## Li$_{4}$CoMn$_{3}$O$_{8}$ in C2/m
r2SCAN+U results
magnetic moment per atom: 0.50 μB per atom